DFT results

BaSr2Ga2 [Cmc21] / r²SCAN+rVV10 / layer spacing in the crystal: 12.68 Å / shortest contact between layers: 4.52 Å
spinel trinickel tetraselenide / optB86b-vdW / density of states within about 0.4 eV of the Fermi level: 0.651 states/eV per atom
Ta3Se2 [I4/mmm] / PBEsol+DMFT at 600 K with a fixed double counting / magnetic ions' share of the states at the poorer edge of the gap by DMFT, taken as 0 if there is no gap or a wide band sets it: 0.00 %
tetragonal dysprosium nickel boride (DyNiB4) [I4/mmm] / r2SCAN meta-GGA / mean phonon frequency (Dy): 118 cm-1 / mean phonon frequency (Ni): 243 cm-1 / mean phonon frequency (B): 631 cm-1
monoclinic thallium silver neptunium sulfide (Tl2Ag2NpS4) [C2/m] / r2SCAN meta-GGA / net magnetic moment: 0.33 μB per atom
In5SnBi [P4/mmm] / r2SCAN meta-GGA / shear modulus: 5.9 GPa / Young's modulus: 17.0 GPa / Poisson ratio: 0.43 / density: 7.44 g/cm³ / hydrostatic bulk modulus: 41.8 GPa / universal anisotropy index: 3.4
cubic lanthanum zirconium oxide (La3ZrO) [Pm-3m] / isotropic Eliashberg theory in r²SCAN / superconducting temperature by isotropic Eliashberg theory in r2SCAN, with any correction for spin-orbit coupling: 2.6 K
gudmundite (FeSbS), Fe monovacancy / r²SCAN with HSE06 band edges (remark: further charges may be stable) / unpaired electrons (charge +1): 1 / unpaired electrons (charge 0): 2 / unpaired electrons (charge -1): 3 / unpaired electrons (charge -2): 2
(1 0 0)-oriented orthorhombic CsCoCl3·2H2O surface [Pcca], outermost layer a half-occupied layer of CsCl, subsurface H, from the bulk band edges / HSE06 hybrid DFT / surface ionization energy: 6.92 eV
trigonal AcMgIO6 [P312] / r2SCAN meta-GGA / electron density of states mass: 0.58 m_e / effective density of conduction states at 300 K: 1.1e+19 per cm³ / distance to the next conduction band: 4.06 eV / hole mass: 4.9 m_e / hole density of states mass: 14 m_e / effective density of valence states at 300 K: 1.3e+21 per cm³
hexagonal samarium manganese copper phosphide (Sm2Mn3Cu9P7) [P-6] / r2SCAN meta-GGA (remark: metallic, and in good metals electrons carry most of the heat) / bulk over shear modulus: 1.98 / longitudinal sound speed: 5.33 km/s / transverse sound speed: 2.93 km/s / mean sound speed: 3.27 km/s / Debye temperature: 400 K / minimum lattice thermal conductivity: 1.1 W/(m K)
trigonal Mg4Ti2O3N3 [P-3m1] / DFT (PBEsol) / volume: 9.4 Å³ per atom
Mn5CrO12 [C2/m] / r²SCAN+U+rVV10 shifted to the HSE06 gap / refractive index at long wavelengths: 2.48 / electronic permittivity: 6.15 / refractive index at 589 nm: 2.68 / birefringence at long wavelengths: 0.514 / birefringence at 589 nm: 0.588 / onset of direct absorption at 1 per μm: 2.32 eV
orthorhombic TiNiCu intermetallic [Pnma] / r2SCAN meta-GGA / mean Bader charge (Ti): 1.41 e / mean Bader charge (Ni): -0.81 e / mean Bader charge (Cu): -0.60 e
monoclinic AgPt(SO4)2 [C2/m] / r2SCAN meta-GGA / electrons per atom (filled shells, Ag 4d): 9.9 / band centre from the valence band top (filled shells, Ag 4d): -1.09 eV / electrons per atom (filled shells, Pt 5d): 8.0 / band centre from the valence band top (filled shells, Pt 5d): -2.91 eV / electrons per atom (filled shells, S 3p): 1.3 / band centre from the valence band top (filled shells, S 3p): -7.46 eV
triclinic Ti2P4O13S [P1] / r²SCAN+rVV10 / shear modulus: 49 GPa / Young's modulus: 118 GPa
tetragonal Ca4GeP4 [P42/nmc], P monovacancy / r²SCAN with HSE06 band edges (remark: further charges may be stable) / unpaired electrons (charge +2): 1 / unpaired electrons (charge +1): 0.00
(1 0 2)-oriented tetragonal ordered AuIn0.5Al0.5Te2 surface [I-4] / r2SCAN meta-GGA / surface energy: 0.25 J/m²
monoclinic FePd8Al2 intermetallic [C2/m] / r2SCAN meta-GGA / bulk modulus: 172 GPa
tetragonal BaAgTe2S4 [I-42m] / r²SCAN+rVV10 / interband ε2 (0.5 eV): 33 / interband ε2 (0.75 eV): 46 / interband ε2 (1 eV): 55 / interband ε2 (1.25 eV): 22 / interband ε2 (1.5 eV): 12 / interband ε2 (2 eV): 8.8
monoclinic BaLa2Ni4Ga2 intermetallic [C2/m] / r2SCAN meta-GGA / absorption of a small sphere in water (400 to 700 nm): 17 μm²/μm³ / absorption of a small sphere in water (700 to 1350 nm): 5.7 μm²/μm³
alpha-Ta5Si3 [I4/mcm] / r2SCAN meta-GGA / resistivity rise at 300 K: 0.37 % per K / resistivity at 77 K: 3.4 μΩ cm / current weighted mean free path at 300 K: 7.9 nm / Drude lifetime at 300 K: 13 fs / electronic thermal conductivity by Wiedemann Franz at 300 K: 32 W/(m K) / plasma energy: 4.0 eV
K3TcO2(CN)4 [P-1] / r2SCAN meta-GGA (remark: without LO-TO splitting) / highest zone-center phonon frequency: 2194 cm⁻¹
orthorhombic terbium rhenium carbide (Tb2ReC2) [Pnma] / r2SCAN meta-GGA / elastic constant (C44): 53.5 GPa / elastic constant (C55): 91.2 GPa / elastic constant (C66): 68.7 GPa
Ba5Zn4In [P4/mmm] / r2SCAN meta-GGA / unscreened plasma energy of free electrons: 4.19 eV / least unscreened plasma energy over polarisations: 3.77 eV / lowest plasmon: 3.56 eV / width of clear window above plasmon: 0.00 eV / plasmonic quality −ε1/ε2 at 633 nm: 0.39 / sunlight absorbed by an opaque piece: 35 %
monoclinic chromium tin fluoride (CrSn2F6) [C2/c] / HSE06 hybrid DFT / calculated band gap: 3.15 eV
tetragonal Y3Cu2 intermetallic [P4/mbm] / r2SCAN meta-GGA / volume: 23.6 Å³ per atom
tetragonal cesium neptunium fluoride (CsNpF8) [P4/nmm] / r2SCAN meta-GGA / electrons per atom (filled shells, F 2p): 5.3 / band centre from the valence band top (filled shells, F 2p): -1.48 eV
triclinic Pd2Au8InSn intermetallic [P-1] / DFT (PBEsol) / density of states within about 0.4 eV of the Fermi level: 0.320 states/eV per atom
orthorhombic niobium indium antimonide (NbInSb) [Fddd] / r2SCAN meta-GGA / mean Bader charge (Nb): 0.64 e / mean Bader charge (In): -0.08 e / mean Bader charge (Sb): -0.56 e
monoclinic Sc4CoAu intermetallic [C2/c] / r2SCAN meta-GGA / states at the Fermi level per eV per atom of its element (Sc 3d): 0.88 / states at the Fermi level per eV per atom of its element (Co 3d): 0.36 / states at the Fermi level per eV per atom of its element (Au 5d): 0.056
rhombohedral calcium cobalt iridium oxide (Ca3CoIrO6) [R-3c] / r2SCAN meta-GGA / net magnetic moment: 0.00 μB per atom